Computed values

r2SCAN meta-GGA run on Y2Mg2O5 [R32] finished: net magnetic moment per formula unit = 0.00 μB
HISS run on TmCd3 [Pm-3m] (remark: another spin order may be lower) finished: magnetic moment = 1.12 μB per formula unit
r2SCAN meta-GGA run on Ba2SnO4 [P4/mmm, No. 123] finished: net moment = 0.00 μB per formula unit
r2SCAN meta-GGA run on Fe6N [C2/m] finished: net magnetic moment = 16.07 μB/formula unit
HLE17 run on TiReS3Se [P3m1, No. 156] (remark: doubtful: the run may have ended in a false, metastable or unconverged electronic or spin state) finished: magnetic moment = 0.38 μB per formula unit
HSE06 hybrid DFT run on Cs2PuO2Br4 [C2/m, No. 12] finished: net moment per formula unit = 2.00 μB
r2SCAN+rVV10 run on wurtzite SiC finished: magnetic moment = 0.00 μB per formula unit
r2SCAN+rVV10 run on TmMgGa [P-62m, No. 189] (remark: 4f moments left out) finished: total spin moment = 0.00 μB/formula unit